Simulation summary

Crystal & Space group & Functional & Result \\
\hline
Zn11Mg2 & Pm-3 & GGA-PBEsol & volume of the conventional unit cell (39 atoms) 585.8 Å³ \\
MnNi2O3 & Fm-3m & HSE & volume of the conventional unit cell 2093 Å³; number of atoms in the cell 216; volume per atom 9.690 Å³ \\
α-Sn & Fd-3m & GGA-PBEsol & volume of the conventional unit cell 279.4 Å³; number of atoms in the cell 8 \\
Mn5H2F8 & C2/m & r2SCAN+U & volume of the conventional unit cell (Z = 2) 393.9 Å³; volume per atom 13.13 Å³ \\
PbGe2Si5 & P3m1 & r²SCAN & volume of the conventional unit cell 182.5 Å³; number of atoms in the cell 8 \\
CoN (cobalt mononitride) & F-43m & LDA & volume of the conventional unit cell 72.33 Å³; number of formula units Z 4 \\
Nb2Te & C2/m & GGA-PBEsol & volume of the conventional unit cell (24 atoms) 483.7 Å³; volume per atom 20.15 Å³ \\
AlMn3C & Pm-3m & GGA-PBE & volume of the conventional unit cell 55.20 Å³; number of atoms in the cell 5 \\
MoGdCa2O6 & P21/c & r2SCAN+U & volume of the conventional unit cell (20 atoms) 263.2 Å³; volume per atom 13.16 Å³ \\
Be2NaCsO3 & Amm2 & r2SCAN+rVV10 & volume of the conventional unit cell (14 atoms) 250.9 Å³; volume per atom 17.92 Å³ \\
Pd2VSe3 & P21/m & r2SCAN+rVV10 & volume of the conventional unit cell (Z = 2) 235.3 Å³ \\
NiScYSi2 & C2/m & r²SCAN & volume of the conventional unit cell (20 atoms) 350.8 Å³ \\